DFT results

Crystal, Space group, Functional, Result
Co2Te3O8, C2/c, r2SCAN+U, largest atomic moment 2.59 μB; magnetisation 0.00 T; lead of parallel spins over the best other order -15 meV per magnetic atom
hexagonal GaO₃Y, #185, r2SCAN, nearest neighbours (Ga–O) 1.88 Å; nearest neighbours (Y–O) 2.26 Å